First-principles data

Mo4Zn2LiRb3O16 (space group I-42d) | DFT (r2SCAN) | total spin moment per formula unit 0.00 μB
FeMn2LuSr2O9 (space group Pnma) | r²SCAN+U (remark: the magnetic order is undecided) | magnetic moment per formula unit 11.00 μB
YPd2Zn3 (space group P6/mmm) | DFT (r2SCAN) | magnetic moment 0.00 μB/formula unit
PtNi3 (space group Cmmm) | WC | total spin moment 2.10 μB per formula unit